B3LYP run on α-magnesium bismuthide finished: unit-cell volume (Z = 1) = 144.2 Å³